DFT results

1. Ta2Ir2InSb (space group I-42d): r²SCAN with the gap of HSE06, with independent particles film's extinction coefficient k at 365 nm 3.25, film's refractive index n at 365 nm 4.40
2. cubic Y₆Tl₂C (space group Fm3̄m): r²SCAN, with independent particles film's extinction coefficient k at 365 nm 1.92, film's refractive index n at 365 nm 2.46
3. tetragonal TiAu₂ (space group I4/mmm): r²SCAN, with independent particles film's extinction coefficient k at 365 nm 1.63, film's refractive index n at 365 nm 3.34
4. Ca4ZrN4 (space group P-1): r²SCAN with the gap of HSE06, with independent particles film's extinction coefficient k at 365 nm 0.37, film's refractive index n at 365 nm 3.03
5. hexagonal Fe₆Ge₂B (space group P6̄2m): r²SCAN, with independent particles film's extinction coefficient k at 365 nm 2.61, film's refractive index n at 365 nm 2.31
6. Fe6CoGe (space group R-3m): r²SCAN, with independent particles film's extinction coefficient k at 365 nm 2.78, film's refractive index n at 365 nm 2.65
7. TiNiGe half-Heusler: r²SCAN with the gap of HSE06, with independent particles film's extinction coefficient k at 365 nm 2.84, film's refractive index n at 365 nm 3.47
8. monoclinic FeNiAs₄ (space group P2/m): r²SCAN, with independent particles film's extinction coefficient k at 365 nm 3.09, film's refractive index n at 365 nm 3.63